Calculated properties

1. CuGa₅Te₈ (space group C2, #5): r2SCAN+rVV10 and r2SCAN hole Fröhlich coupling constant 0.293, hole polaron stabilization energy 6.5 meV, average LO phonon energy 22 meV
2. I4/mmm MoSi2(110) on R-3m NaYS2(0001): r2SCAN+rVV10 shortest interatomic distance across the interface 2.83 Å, interfacial dipole shift 1.31 eV
3. AgCr3O8 (space group C2/m): r2SCAN+U cell volume per atom 13.3 Å³/atom
4. NbNiRhIn (space group F-43m): DFT-r2SCAN Im ε_inter at ħω = 3 eV 25, Im ε_inter at ħω = 5 eV 9.8
5. Sm₄NBr₂Cl₃ (space group C2/m, #12): r2SCAN+rVV10 formation energy -2.12 eV/atom
6. Ba₃MgZn (space group Cmcm, #63): DFT-r2SCAN Ba 5p orbital occupancy per atom 6.0, DOS-weighted average of E − EF over occupied Ba 5p states -14.37 eV, Zn 3d orbital occupancy per atom 10, DOS-weighted average of E − EF over occupied Zn 3d states -7.04 eV
7. FrPmSe2 (space group R-3m): DFT-HSE06 (remark: 4f levels left out) calculated VBM–CBM gap 2.55 eV
8. CaY₂Au₄In (space group R3̄m, #166): DFT-r2SCAN unscreened Drude ħω_p 3.87 eV, lowest principal unscreened plasma frequency 3.79 eV, lowest plasmon energy 11.86 eV, localized surface plasmon resonance quality factor −ε1/ε2 at 633 nm 0.54, αs (opaque sample) 35 %, daylight transmittance of a 10 nm film 31 %
9. TiV₂ (space group P6₃/mmc, #194): DFT-r2SCAN 3d-projected local density of states at the Fermi level per eV per titanium atom 1.34, 3d-projected local density of states at the Fermi level per eV per vanadium atom 1.17
10. β-Pt₂Si: DFT-r2SCAN Pt 5d orbital occupancy per atom 9.0, DOS-weighted average of E − EF over occupied Pt 5d states -3.91 eV, Si 3p orbital occupancy per atom 2.8, DOS-weighted average of E − EF over occupied Si 3p states -5.29 eV
11. Rb₃CrNp₃Se₈ (space group R3̄m, #166): r2SCAN+rVV10 average QTAIM charge of Rb 0.80 e, average QTAIM charge of Cr 1.29 e, average QTAIM charge of Np 1.84 e, average QTAIM charge of Se -1.15 e
12. Ba₂V₃O₉ (space group P2₁, #4): r2SCAN+U % change in a per 1% change in cell volume 0.77, percent change in lattice parameter b per 1% change in volume -0.02, percentage change in lattice constant c for a volume change of 1% 0.33
13. FeTaO4 (space group C2/m): r2SCAN+U and HSE06 high-frequency dielectric constant ε∞ 4.47, ε0 − ε∞ 12.1, optical index n 2.11, birefringence Δn 0.088, R (below Eg) 0.128, electronic contribution to the polarizability 9.82 Å³ per formula unit
14. BaPtAgIn (space group R3m, #160): DFT-r2SCAN density of states at the Fermi level 0.51 per eV per atom
15. ErScO₂ (space group R3̄m, #166): WC density of states N(E) averaged over approximately EF ± 0.2 eV 3.185 states/eV per atom, mean Fermi speed 0.401 10⁵ m/s, degree of spin polarisation around EF -94.32 %, highest spin moment of any atom 2.645 Bohr magnetons
16. Ca₂Co₂AlC (space group Immm, #71): DFT-r2SCAN Co–C nearest-neighbor distance 1.77 Å, Co–Al nearest-neighbor distance 2.38 Å, Ca–C nearest-neighbor distance 2.62 Å
17. HgAlIO₆ (space group P3̄1c, #163): DFT-r2SCAN electron mass m* in the basal (ab) plane 0.29 m_0, electron effective mass along the c axis 0.30 m_0
18. MgW₄AlC₂ (space group P6̄m2, #187): vdW-DF-C09 density of states N(E) averaged over approximately EF ± 0.2 eV 0.562 states/eV per atom
19. LuICl₂ (space group C2/m, #12): r2SCAN+rVV10 conduction-band effective mass at 2° from [101] 0.66 m_0, electron effective mass along b 0.69 m_0, conduction-band effective mass at 3° from [101̄] 2.1 m_0
20. C₂H₅Cl₃O (space group Pca2₁, #29): r2SCAN+rVV10 maximum phonon frequency 3282 1/cm, highest Γ-point LO phonon wavenumber 3282 1/cm, phonon band center 983 1/cm, Debye temperature from the mean phonon frequency 1885 K, largest gap in the vibrational density of states (VDOS) 1468 1/cm, zero-point energy 182.7 meV per atom
21. GdPS (space group Pnma, #62): r2SCAN and PBEsol high-frequency dielectric constant ε∞ 12.9, ε0 − ε∞ 7.07, optical index n 3.59, birefringence Δn 0.335, R (below Eg) 0.319, electronic contribution to the polarizability 11.8 Å³ per formula unit
22. Zr₆NiSn₂ (space group P6̄2m, #189): DFT-r2SCAN CIELAB lightness L* 76, a* -1, b* value 6, chroma (C*ab) 6
23. CaLa3Mg4 (space group Pmmm): DFT-r2SCAN elastic stiffness C44 10.2 GPa, elastic stiffness C55 33.8 GPa, elastic stiffness C66 33.9 GPa
24. YZrF₇ (space group P2₁, #4): DFT-r2SCAN energy spacing of the two uppermost valence bands 0.00 eV